DFT results

r2SCAN shifted to the HSE06 gap run on CaO4Sn2 (No. 74) finished: refractive index at long wavelengths = 2.14, electronic permittivity = 4.59, refractive index at 589 nm = 2.30, birefringence at long wavelengths = 0.077, birefringence at 589 nm = 0.134, onset of direct absorption at 1 per μm = 2.70 eV
r2SCAN+U shifted to the HSE06 gap run on Br4Cs2F2U (No. 12) finished: refractive index at long wavelengths = 1.68, electronic permittivity = 2.84, refractive index at 589 nm = 1.71, birefringence at long wavelengths = 0.093, birefringence at 589 nm = 0.105, Abbe number = 38
r2SCAN shifted to the HSE06 gap run on O8PdSrV2 (No. 164) finished: refractive index at long wavelengths = 2.19, electronic permittivity = 4.78, refractive index at 589 nm = 2.31, birefringence at long wavelengths = 0.035, birefringence at 589 nm = 0.091, Abbe number = 11
r2SCAN shifted to the HSE06 gap run on BiLiSe2 (No. 166) finished: refractive index at long wavelengths = 3.38, electronic permittivity = 11.4, refractive index at 589 nm = 4.11, birefringence at long wavelengths = 0.121, birefringence at 589 nm = 0.333, onset of direct absorption at 1 per μm = 2.02 eV
r2SCAN shifted to the HSE06 gap run on Cu2C3N3H3I2 (Cmc21) finished: refractive index at long wavelengths = 2.06, electronic permittivity = 4.26, refractive index at 589 nm = 2.27, birefringence at long wavelengths = 0.068, birefringence at 589 nm = 0.079, onset of direct absorption at 1 per μm = 2.25 eV
r2SCAN shifted to the HSE06 gap run on NS3Y3 (No. 14) finished: refractive index at long wavelengths = 2.38, electronic permittivity = 5.67, refractive index at 589 nm = 2.51, birefringence at long wavelengths = 0.034, birefringence at 589 nm = 0.043, Abbe number = 14
r2SCAN shifted to the HSE06 gap with spin–orbit coupling run on ordered Na0.5Li0.5PbBr3 (No. 146) finished: refractive index at long wavelengths = 2.11, electronic permittivity = 4.44, refractive index at 589 nm = 2.23, birefringence at long wavelengths = 0.040, birefringence at 589 nm = 0.051, Abbe number = 10
r2SCAN shifted to the HSE06 gap run on Ba3Cl2O5Y2 (No. 139) finished: refractive index at long wavelengths = 1.87, electronic permittivity = 3.48, refractive index at 589 nm = 1.90, birefringence at long wavelengths = 0.004, birefringence at 589 nm = 0.005, Abbe number = 41
r2SCAN shifted to the HSE06 gap with spin–orbit coupling run on Bi4CaS7 (No. 8) finished: refractive index at long wavelengths = 3.38, electronic permittivity = 11.5, refractive index at 589 nm = 4.08, birefringence at long wavelengths = 0.351, birefringence at 589 nm = 0.439, onset of direct absorption at 1 per μm = 1.17 eV
r2SCAN shifted to the HSE06 gap run on CaAl2S4 (Cccm) finished: refractive index at long wavelengths = 2.13, electronic permittivity = 4.55, refractive index at 589 nm = 2.20, birefringence at long wavelengths = 0.065, birefringence at 589 nm = 0.071, Abbe number = 26
r2SCAN+U shifted to the HSE06 gap run on O24P6Ti4V (No. 148) finished: refractive index at long wavelengths = 1.87, electronic permittivity = 3.49, refractive index at 589 nm = 1.98, birefringence at long wavelengths = 0.044, birefringence at 589 nm = 0.170, onset of direct absorption at 1 per μm = 2.34 eV
r2SCAN shifted to the HSE06 gap run on CuGe2O7Sr2 (No. 113) finished: refractive index at long wavelengths = 1.69, electronic permittivity = 2.85, refractive index at 589 nm = 1.71, birefringence at long wavelengths = 0.005, birefringence at 589 nm = 0.012, Abbe number = 41